First-principles data

At the r2SCAN with HSE06 band edges level, Sn vacancy in pyrite-type SnO2 (Pa-3) (remark: further charges may be stable) shows a transition level above valence band (0/-4) of 2.13 eV and a transition level below conduction band (0/-4) of 0.43 eV.
According to r2SCAN+rVV10 with HSE06 band edges, antisite S on the Cd sublattice in tetragonal Hg₃CdS₄ (I-42m) (remark: further charges may be stable) has a transition level above valence band (+2/+1) of 0.20 eV, a transition level below conduction band (+2/+1) of 0.62 eV, a transition level above valence band (+1/0) of 0.62 eV and a transition level below conduction band (+1/0) of 0.20 eV.